SCAN+rVV10 predicts that L12 Mn3Ge (Pm-3m, cubic) has a volume of the conventional unit cell (Z = 1) of 51.85 Å³ and a volume per atom of 12.96 Å³.
rSCAN predicts that L10 AuAg (P4/mmm, tetragonal) has a volume of the conventional unit cell (Z = 1) of 34.74 Å³.
DFT-LDA predicts that TiW2Al9 (Fmmm, orthorhombic) has a cell volume V (Z = 4) of 701.2 Å³.
r2SCAN meta-GGA predicts that Nb3Mo3RuIr (Pmm2) has a volume of the unit cell (8 atoms) of 128.9 Å³.